Computed values

According to DFT-HSE06, FLa₂O₄Y in R-3m, #166 has a magnetic moment per formula unit of 0.00 μB. At the r²SCAN+rVV10 level, LiN₂V in I-42d, #122 shows a net moment of 0.00 μB/formula unit.